derived from a search for surface states (r2SCAN) predicts that rhombohedral CdAl4As4Se (#160) (remark: may differ on a face or cut of like energy) has a fraction of the bulk semilocal band gap retained at the surface of 76 %.